optB88-vdW run on rhombohedral caesium hexafluorobromate (CsBrF6) in No. 166 finished: unit cell volume (hexagonal axes) = 425.3 Å³, number of formula units Z = 3, volume per atom = 17.72 Å³